First-principles data

Tl6TeO6 [R-3] / r2SCAN meta-GGA / shear modulus G: 11.0 GPa / Young's modulus E: 29.6 GPa / Poisson's ratio σ: 0.35 / calculated density: 9.51 g/cc / bulk modulus: 33.1 GPa / universal anisotropic index: 0.95